DFT results

Compound  Symmetry  Theory  Lowest optical phonon at the zone centre (negative if imaginary) [cm⁻¹]
Rb3BAs2  C2/c  DFT-PBEsol  43.50